At the r2SCAN level, NaCu₄O(PO₄)₂Cl in #14 shows a unit cell volume of 837.8 Å³ and a number of formula units Z of 4.

At the rVV10 level, Tl₂Ga₂S₃Se in #8 shows a cell volume V of 432.2 Å³ and a number of formula units Z of 2.

At the r2SCAN+rVV10 level, LaInS₂ in #166 shows a cell volume (hexagonal axes) of 342.5 Å³ and a number of atoms in the cell of 12.

According to HSE06, HfAl₂Si in #139 has a volume of the unit cell of 130.6 Å³ and a number of atoms in the cell of 8.

At the r2SCAN level, RbLaOSe in Pmm2 shows a cell volume (Z = 1) of 128.6 Å³.

According to vdW-DF3-opt1, Ru₂CuAl₃ in #123 has a volume of the conventional unit cell (Z = 1) of 79.07 Å³.

At the PET-MAD-S 1.6 (machine-learned potential) level, LiScS2 in P-6m2 shows a volume of the conventional unit cell (4 atoms) of 83.68 Å³.

At the r2SCAN+rVV10 level, Hg₈Cd₃VTe₁₂ in #1 shows a cell volume V (Z = 1) of 823.4 Å³ and a volume per atom of 34.31 Å³.

According to MACE-MPA-0 (machine-learned potential), potassium aluminum molybdate in #164 has a volume of the unit cell of 206.0 Å³ and a number of atoms in the cell of 12.

According to PBE, FeCuZn4 in P6/mmm has a unit cell volume of 81.39 Å³ and a number of atoms in the cell of 6.

At the r2SCAN+SOC level, Mo2IrAl9 in P312 shows a volume of the conventional unit cell (12 atoms) of 178.9 Å³.

According to r2SCAN, YInTiO₅ in #15 has a volume of the conventional unit cell (128 atoms) of 1581 Å³.

According to WC, MgAg2 in Cmcm (remark: doubtful: it relaxed to a cell whose proportions differ from the given one's by over 8%) has a unit-cell volume (12 atoms) of 207.1 Å³.

At the PBEsol level, AlSiP in R3m shows a unit cell volume (hexagonal axes, 18 atoms) of 366.8 Å³.

According to r2SCAN, Li₃BeF₅ in #162 has a cell volume of 184.9 Å³, a number of formula units Z of 2 and a volume per atom of 10.27 Å³.

At the MACE-MPA-0 (machine-learned potential) level, Ag₂InGaO₄ in #164 shows a cell volume of 111.8 Å³, a number of formula units Z of 1 and a volume per atom of 13.98 Å³.

At the HSEsol level, rubidium tetraiodozincate in #11 shows a unit cell volume (14 atoms) of 604.0 Å³.

At the r2SCAN level, ordered CdSe₀.₅S₀.₅ in #115 shows a volume of the unit cell (4 atoms) of 108.8 Å³.

According to MACE-MPA-0 (machine-learned potential), CuCoS2 in R-3m has a unit cell volume (hexagonal axes, 12 atoms) of 192.1 Å³ and a volume per atom of 16.01 Å³.

According to GAM, SrSiV2O8 in P-3 has a unit cell volume of 165.5 Å³, a number of formula units Z of 1 and a volume per atom of 13.79 Å³.

According to r2SCAN, Cs₂K₂OsO₄ in #12 has a unit cell volume of 397.0 Å³ and a number of formula units Z of 2.

According to HSE06, Mg2ZrSnO6 in R3 has a unit cell volume (hexagonal axes) of 338.5 Å³, a number of atoms in the cell of 30 and a volume per atom of 11.28 Å³.

According to GFN1-xTB (tight binding), W2Mo2S3Se5 in P3m1 has a cell volume V of 220.7 Å³ and a number of atoms in the cell of 12.

At the GFN1-xTB (tight binding) level, Ga₄NAs₃ in #121 shows a unit-cell volume (Z = 2) of 329.7 Å³.

At the PET-OMAD-S (machine-learned potential) level, LiIrIn₂ in #225 shows a unit cell volume of 267.9 Å³, a number of formula units Z of 4 and a volume per atom of 16.74 Å³.

At the r2SCAN+rVV10 level, karrooite (MgTi2O5) in Cmcm shows a unit cell volume (32 atoms) of 360.6 Å³.

At the PBEsol level, Cd₄OTe₃ in #156 shows a cell volume V of 235.4 Å³, a number of formula units Z of 1 and a volume per atom of 29.42 Å³.

At the r2SCAN+rVV10 level, Mo₃Se₃Cl in #148 shows a volume of the conventional unit cell (hexagonal axes, 42 atoms) of 897.1 Å³.

According to Stillinger-Weber (force field), wurtzite cadmium telluride in #186 has a conventional cell volume (4 atoms) of 137.7 Å³.

At the PBE+D3(BJ) level, BiInSb₂Te₆ in #8 shows a unit cell volume (20 atoms) of 632.3 Å³.

At the PBEsol level, EuGe2-type barium disilicide shows a unit cell volume (3 atoms) of 73.89 Å³ and a volume per atom of 24.63 Å³.

At the r2SCAN level, NaLiBrCl in R3m shows a conventional cell volume (hexagonal axes, 12 atoms) of 256.2 Å³.